Simulation summary

PbF4 (space group I4/mmm) / r2SCAN+rVV10 / shear elastic modulus: 31.0 GPa / Young's modulus E: 77.0 GPa / Poisson ratio (ν): 0.24 / volumetric mass density: 6.66 g/cm3 / K: 34.8 GPa / A^U: 9.7; vs measured: density 6.7 g/cm³ (293 K)
Mg2CoV2O8 (space group Cmce) / r2SCAN+U / convex hull distance ΔE_hull: 0.0 meV atom⁻¹ / volumetric mass density: 3.91 g/cm3
Rb2SrPuBr8 (space group P-1) / r2SCAN+U / m(Pu): 4.05 Bohr magnetons
ScCo2Al10 (space group Cmcm) / r2SCAN / calculated band gap: 0.00 eV
Pt5Zn (space group Cmmm) / r2SCAN / softest optical mode frequency at q = 0 (negative if unstable): 89.42 cm-1
Ti4Pd4Au (space group I4/mmm) / r2SCAN / imaginary part of the interband dielectric function at 0.5 eV: 68 / imaginary part of the interband dielectric function at 0.75 eV: 44 / imaginary part of the interband dielectric function at 1 eV: 38 / imaginary part of the interband dielectric function at 1.25 eV: 31 / imaginary part of the interband dielectric function at 1.5 eV: 28 / imaginary part of the interband dielectric function at 2 eV: 25
Ba4RhSbO8 (space group Cmmm), rhodium interstitial / r2SCAN with HSE06 band edges (remark: further charges may be stable) / free-to-bound emission linewidth at room temperature (electron capture in charge state +2): 0.46 eV
InGa4NAs4 (space group R3m), cadmium on the gallium site (site 1 of 4), 1 out of 16 / PBEsol (remark: doubtful) / total magnetic moment per cell: 0.286 Bohr magnetons / maximum site-projected spin moment: 0.028 Bohr magnetons
AcNbO4 (space group I41/a) / r2SCAN+SOC / SOC-induced valence-band spin splitting: 0.00 meV / valence-band spin-splitting constant: 0.00 eV Å / spin-orbit-induced spin splitting in the conduction band: 0.00 meV / conduction-band spin-splitting coefficient α: 0.00 eV Å
Cs2Li2PuO6 (space group R-3m) / r2SCAN shifted to the HSE06 gap+SOC / RI (long-wavelength limit): 1.94 / high-frequency relative permittivity: 3.75 / n(589 nm): 2.06 / birefringence in the long-wavelength limit: 0.012 / Δn at 589 nm: 0.007 / photon energy at which the direct absorption coefficient reaches 1 μm⁻¹: 2.27 eV
Zr3B4 (space group Immm), (001) facet / r2SCAN (remark: on (001), next to Zr) / dissociation barrier of adsorbed H2 (r2SCAN): 0.04 eV / r2SCAN dissociative adsorption energy of H2 (adjacent fragments): -1.47 eV / E_TS(H2 dissociation, r²SCAN): -0.10 eV
Sc2Cu2Ga (space group Immm) / r2SCAN / Ga 4p orbital occupancy per atom: 3.1 / Ga 4p-band center vs. E_F (occupied states): -2.66 eV
La2Rh (space group Cmcm) / r2SCAN / bare plasma frequency ω_pl: 3.41 eV / Fermi velocity v_F (rms): 3.72 ×10⁵ m/s / ρλ: 17.1 ×10⁻¹⁶ Ω m² / plasma frequency along the direction where it is lowest: 2.95 eV / max. plasma freq.: 3.92 eV / best-axis ρλ: 13.3 ×10⁻¹⁶ Ω m²
crystalline Hf3TaN4 on amorphous HfO2 with 4.5 O/nm² between them / r2SCAN (remark: a learned potential made the glass) / Φ_m,vac (separated metal slab): 5.659 eV
Rb2AmCl6 (space group I4/m) / r2SCAN+rVV10 / ΔE_f: -2.16 eV atom⁻¹
FeRhSe2 (space group P-4m2) / r2SCAN+rVV10 / bare plasma frequency ω_pl: 2.21 eV / Fermi velocity v_F (rms): 3.19 ×10⁵ m/s / ρλ: 33.8 ×10⁻¹⁶ Ω m² / plasma frequency along the direction where it is lowest: 0.67 eV / max. plasma freq.: 2.67 eV / best-axis ρλ: 23.7 ×10⁻¹⁶ Ω m²
K2Hg3S4 (space group Pbcn) / r2SCAN+rVV10 / net magnetic moment μ: 0.00 μ_B/atom
Y3Co2Zn4 (space group P-6) / PBEsol / mean density of states in a window of roughly ±0.2 eV centred on E_F: 0.778 states/eV per atom
RhAu2Zn (space group P4/mmm) / r2SCAN / second-order elastic constant C11: 216 GPa / second-order elastic constant C12: 159 GPa / second-order elastic constant C13: 149 GPa / second-order elastic constant C33: 212 GPa / second-order elastic constant C44: 75.3 GPa / second-order elastic constant C66: 70.4 GPa
CaNb2Al4 (space group I4/mmm) / r2SCAN / reflectivity at 450 nm: 46 % / reflectivity at 550 nm: 49 % / reflectivity at 633 nm: 52 % / reflectivity at 650 nm: 51 %
LaYMg (space group I4mm) / r2SCAN / bare plasma frequency ω_pl: 2.69 eV / Fermi velocity v_F (rms): 3.22 ×10⁵ m/s / plasma frequency along the direction where it is lowest: 2.18 eV / max. plasma freq.: 2.92 eV / best-axis ρλ: 20.0 ×10⁻¹⁶ Ω m²
Ge2TeSe (space group Pm), nitrogen on the tellurium site, in the growth environment that most promotes this defect / r2SCAN+rVV10 with HSE06 band edges / defect formation energy at the valence band maximum (q = 0): 1.90 eV / defect formation energy at the valence band maximum (q = -1): 1.90 eV
TaV2Rh (space group Ama2) / r2SCAN / volume-normalized absorption cross section of a small nanosphere in water (400–700 nm): 11 μm²/μm³ / volume-normalized absorption cross section of a small nanosphere in water (700–1350 nm): 2.6 μm²/μm³
GeSb4Se4 (space group P-3m1) / r2SCAN+D4 / net magnetic moment μ: 0.00 μ_B/atom